Computed values

When Ti2Ta3V3 in Immm (at 10 GPa) is calculated with r²SCAN, the longest distance from V to its first shell of neighbours is 3.123 Å and the change in volume is -5.183 %.